Calculated properties

r2SCAN+U gives Gd2MoO6 in I41/acd, no. 142 an average volume per atom of 13 A^3/atom.
r2SCAN+rVV10 gives C32H30Mn2N2O10 in P-1, no. 2 a critical temperature for antiferromagnetic order of 1.1 K, a TMF of 4.8 K, an asymptotic Curie temperature of -4.8 K, a magnon energy bandwidth of 0.46 meV and a fastest spin-wave speed of 0.25 km s⁻¹.
DFT (r2SCAN) gives ordered Mn3Ge0.5Si0.5 in P4/mmm, no. 123 a 3d-projected local density of states at the Fermi level per eV per manganese atom of 0.50, a 4s-projected local density of states at the Fermi level per eV per germanium atom of 0.002, a 4p-projected local density of states at the Fermi level per eV per germanium atom of 0.095 and a 3p-projected local density of states at the Fermi level per eV per silicon atom of 0.088.
DFT (r2SCAN) predicts that NdPO4 in P21/c, no. 14 (at 300 K) has a cutoff frequency for 50% of the phonon heat transport in 100 nm grains of 70 1/cm and a cutoff frequency for 90% of the phonon heat transport in 100 nm grains of 238 1/cm.
DFT (r2SCAN) gives CaCo2Ga2 in I4/mmm a real part ε1 of the complex permittivity for 633 nm light of -2.3 and an imaginary part of the dielectric function at 633 nm of 17.
r2SCAN+rVV10 predicts that ordered Ba0.5Sr0.5Al in Cmcm, no. 63 (remark: elastically unstable) has an elastic stiffness constant C44 of -2.0 GPa, an elastic stiffness constant C55 of 29.1 GPa and an elastic stiffness constant C66 of 8.2 GPa.
DFT (r2SCAN) gives MoRu2 in C2/m, no. 12 a 4d-projected local density of states at the Fermi level per eV per molybdenum atom of 0.80 and a 4d-projected local density of states at the Fermi level per eV per ruthenium atom of 0.61.
DFT (r2SCAN) predicts that LaRh6Si4 in P-6m2 has an unscreened plasma energy ħω_pl of 3.4 eV, a Fermi velocity vF (rms) of 0.46 ×10⁶ m/s, an electron–phonon coupling-weighted log-average phonon energy ħω_log of 21 meV, a ħω̄_2 of 26 meV, an Eliashberg function moment 2∫ω α²F(ω) dω of 150 meV² and a phonon energy at which the cumulative electron-phonon coupling λ(ω) reaches half its total of 21 meV.